DFT results

We ran r²SCAN on ZnCo5Sc12 (Immm) and found that its mean atoms-in-molecules (AIM) charge on Sc is 1.16 e, its mean atoms-in-molecules (AIM) charge on Co is -2.31 e and its mean atoms-in-molecules (AIM) charge on Zn is -2.38 e.
We ran r2SCAN+rVV10 on C15H12Cl2N2O3 (Cc) and found that its mean atoms-in-molecules (AIM) charge on C is 0.26 e, its mean atoms-in-molecules (AIM) charge on H is 0.16 e, its mean atoms-in-molecules (AIM) charge on O is -1.21 e, its mean atoms-in-molecules (AIM) charge on N is -0.84 e and its mean atoms-in-molecules (AIM) charge on Cl is -0.24 e.
We ran r²SCAN on Zn3Ag4Sc2 (Fmmm) and found that its mean atoms-in-molecules (AIM) charge on Sc is 1.57 e, its mean atoms-in-molecules (AIM) charge on Ag is -0.55 e and its mean atoms-in-molecules (AIM) charge on Zn is -0.31 e.
When RuCoTe4 (P2_1/c) is calculated with r²SCAN, the mean atoms-in-molecules (AIM) charge on Co is 0.27 e, the mean atoms-in-molecules (AIM) charge on Ru is -0.05 e and the mean atoms-in-molecules (AIM) charge on Te is -0.06 e.